MoF3 [R32] (temperature: 300) was studied in Boltzmann equation in r2SCAN+U, where its mode-averaged phonon linewidth normalized by frequency at room temperature in r2SCAN with a Hubbard U correction equals 2.0 % and its wave-like tunneling fraction of the lattice thermal conductivity at room temperature from the Boltzmann transport equation with r2SCAN+U equals 3.88 %.